First-principles data

Within vdW-DF-cx, RhTe2 (C2/m) is found to have a total magnetic moment of 0.00 μB per formula unit. Within DFT-r2SCAN, Hf2N2S (P-3m1) is found to have a total magnetic moment of 0.00 μB per formula unit. Hf4ZnN2 (P63/mmc) was studied in DFT-r2SCAN, where its total magnetic moment equals 0.00 μB per formula unit. Ta2TiVSe8 (C2/m) was studied in DFT-r2SCAN (remark: another spin order may be lower), where its total magnetic moment equals 2.59 μB per formula unit. Al2BiAs (I-42d) was studied in r2SCAN+rVV10, where its total magnetic moment equals 0.00 μB per formula unit. Within DFT-r2SCAN, CaZnOSe (P63mc) is found to have a total magnetic moment of 0.00 μB per formula unit. Within r2SCAN+rVV10, InVCl3 (P6_3cm) is found to have a total magnetic moment of 0.00 μB per formula unit. Within DFT-r2SCAN, ThPd2Si2 (I4/mmm) is found to have a total magnetic moment of 0.00 μB per formula unit. Within rVV10, TiOBr (titanium(III) oxybromide) (Pmmn) is found to have a total magnetic moment of 0.00 μB per formula unit. LiSbO3 (lithium metaantimonate) (Pnna) was studied in DFT-r2SCAN, where its total magnetic moment equals 0.00 μB per formula unit. Within r2SCAN+rVV10, Ni2CrSe3 (P21/m) is found to have a total magnetic moment of 0.00 μB per formula unit. Within DFT-r2SCAN, V3Fe5Zn2 (P4mm) is found to have a total magnetic moment of 3.43 μB per formula unit. Within DFT-HSE06, Lu4SnGe2O12 (Cm) is found to have a total magnetic moment of 0.00 μB per formula unit. Within DFT-r2SCAN, calcite-type TiBO3 (R-3c) (remark: the magnetic order is undecided) is found to have a total magnetic moment of 1.0 μB per formula unit. Within DFT-r2SCAN, SrRh2 (P6_3/mmc) is found to have a total magnetic moment of 0.00 μB per formula unit. CoNi (Pm-3m) was studied in PBEsol+SOC, where its total magnetic moment equals 2.31 μB per formula unit.